Simulation summary

crystal	space group	functional	Cr spin magnetic moment ms [μB]
A15 Cr₃Ga	Pm-3n	revPBE	0.00